Simulation summary

r²SCAN predicts that Zr2RuSi2 (space group Immm) has a unit cell volume (Z = 2) of 167.2 Å³.
r²SCAN predicts that monoclinic Lu2Hf3N6 (space group #12) has a unit cell volume (Z = 2) of 292.4 Å³ and a volume per atom of 13.29 Å³.
r²SCAN gives hexagonal close-packed Ru a unit cell volume of 27.10 Å³, a number of atoms in the cell of 2 and a volume per atom of 13.55 Å³.
rev-vdW-DF2 gives monoclinic HfZrTiTe3Se3 (space group #8) a unit cell volume (18 atoms) of 477.1 Å³.
PBEsol predicts that monoclinic La4AgS7 (space group #12) has a unit cell volume of 578.4 Å³, a number of atoms in the cell of 24 and a volume per atom of 24.10 Å³.
SCAN predicts that SnGe (space group P21) has a unit cell volume of 309.6 Å³ and a number of atoms in the cell of 12.
PET-OMat-S (machine-learned potential) predicts that monoclinic Sc3BiSe4S2 (space group #11) has a unit cell volume of 466.8 Å³, a number of formula units Z of 2 and a volume per atom of 23.34 Å³.
PBEsol gives rhombohedral InGaPAs (space group #160) a unit cell volume (hexagonal axes) of 576.7 Å³ and a number of formula units Z of 6.
N12 predicts that orthorhombic ScPb (space group #63) has a unit cell volume of 197.0 Å³, a number of atoms in the cell of 8 and a volume per atom of 24.62 Å³.
mBEEF gives monoclinic BaP3 (space group #12) a unit cell volume of 406.8 Å³ and a number of atoms in the cell of 16.
r²SCAN predicts that tetragonal RuRhPt2 (space group #99) has a unit cell volume (Z = 1) of 57.76 Å³.
rev-vdW-DF2 predicts that monoclinic K3TaSe3S (space group #8) has a unit cell volume of 516.2 Å³ and a number of formula units Z of 2.